crystal; symmetry; functional; energy separation of the spin-split valence bands [meV]; valence-band spin-splitting coefficient α [eV Å]; SOC-induced conduction-band spin splitting [meV]; coefficient α of the linear-in-k spin splitting in the conduction band [eV Å]
C18H13ClN2O2; P-1; r²SCAN with spin–orbit coupling; 0.00; 0.00; 0.00; 0.00
Ra2HOAt; C2/m; r²SCAN with spin–orbit coupling; 0.00; 0.00; 0.00; 0.00
Tl2Ag2TeS4; C2/m; r²SCAN with spin–orbit coupling; 0.00; 0.00; 0.00; 0.00
Rb2KCaF5; P4/mmm; r²SCAN with spin–orbit coupling; 0.00; 0.00; 0.00; 0.00